Within r2SCAN+rVV10 with HSE06 band edges, Si3Ge(110) [diamond structure (100)] covered by Mg3Sb2(0001) is found to have a valence band offset (Mg3Sb2 relative to Si3Ge) of 0.270 eV and a conduction band offset (Mg3Sb2 relative to Si3Ge) of -0.0369 eV.

Within HSE06 hybrid DFT, ZnSnAs2(100) covered by MgGeAs2(001) (remark: not checked against measurements) is found to have a valence band offset (MgGeAs2 relative to ZnSnAs2) of -0.24 eV and a conduction band offset (MgGeAs2 relative to ZnSnAs2) of 0.63 eV.

AlP(110) covered by ZnSe(110) was studied in r2SCAN+rVV10 with HSE06 band edges, where its valence band offset (ZnSe relative to AlP) equals 0.0346 eV and its conduction band offset (ZnSe relative to AlP) equals 0.111 eV.

Within r2SCAN+rVV10 with HSE06 band edges, Sc2Si2O7(110) covered by NaCl(100) is found to have a valence band offset (NaCl relative to Sc2Si2O7) of 0.585 eV and a conduction band offset (NaCl relative to Sc2Si2O7) of 0.884 eV.

Within r2SCAN+rVV10 with HSE06 band edges, GaS(0001) covered by Sr2PdO3(001) is found to have a valence band offset (Sr2PdO3 relative to GaS) of 1.26 eV and a conduction band offset (Sr2PdO3 relative to GaS) of 1.01 eV.

Within r2SCAN+rVV10 with HSE06 band edges, GeSe(100) covered by cubic GaN(110) is found to have a valence band offset (GaN relative to GeSe) of -1.62 eV and a conduction band offset (GaN relative to GeSe) of 0.0482 eV.

Within r2SCAN+rVV10 with HSE06 band edges, Fm-3m K2Se(111) on P-3m1 BaMg2Sb2(0001) is found to have a valence band offset (K2Se relative to BaMg2Sb2) of -2.16 eV and a conduction band offset (K2Se relative to BaMg2Sb2) of -0.37 eV.

Ga2AsP(100) [zincblende (110)] covered by AgAlS2(101) was studied in r2SCAN+rVV10 with HSE06 band edges, where its valence band offset (AgAlS2 relative to Ga2AsP) equals -1.17 eV and its conduction band offset (AgAlS2 relative to Ga2AsP) equals 0.26 eV.

CaTe(100) covered by tetragonal HfO2(001) was studied in r2SCAN+rVV10 with HSE06 band edges, where its valence band offset (HfO2 relative to CaTe) equals -3.97 eV and its conduction band offset (HfO2 relative to CaTe) equals 0.307 eV.

Within r2SCAN+rVV10 with HSE06 band edges, ScAlN2(110) [wurtzite (10-10)] covered by Ca3BiN(110) is found to have a valence band offset (Ca3BiN relative to ScAlN2) of 3.32 eV and a conduction band offset (Ca3BiN relative to ScAlN2) of -0.179 eV.

Within HSE06 hybrid DFT, ZnSnP2(110) covered by AlGaAs2(112) [zincblende (110)], coincidence cell 3 (remark: not checked against measurements) is found to have a valence band offset (AlGaAs2 relative to ZnSnP2) of 0.09 eV and a conduction band offset (AlGaAs2 relative to ZnSnP2) of 0.13 eV.

Within r2SCAN+rVV10 with HSE06 band edges, SiB3(010) covered by Ge(100), coincidence cell 2 is found to have a valence band offset (Ge relative to SiB3) of 1.20 eV and a conduction band offset (Ge relative to SiB3) of -0.317 eV.

ScAlN2(010) [wurtzite (10-10)] covered by KI(100) was studied in r2SCAN+rVV10 with HSE06 band edges, where its valence band offset (KI relative to ScAlN2) equals -1.78 eV and its conduction band offset (KI relative to ScAlN2) equals -1.28 eV.

Pnnm CaCl2(100) on F-43m BP(100) was studied in r2SCAN+rVV10 with HSE06 band edges, where its valence band offset (CaCl2 relative to BP) equals -2.99 eV and its conduction band offset (CaCl2 relative to BP) equals 2.10 eV.

Within r2SCAN+rVV10 with HSE06 band edges, BiCuS2(001) covered by Ge(100) is found to have a valence band offset (Ge relative to BiCuS2) of 1.16 eV and a conduction band offset (Ge relative to BiCuS2) of 0.629 eV.

Within r2SCAN+rVV10 with HSE06 band edges, MgV2O6(001) covered by RhF3(01-12) is found to have a valence band offset (RhF3 relative to MgV2O6) of 0.256 eV and a conduction band offset (RhF3 relative to MgV2O6) of -0.523 eV.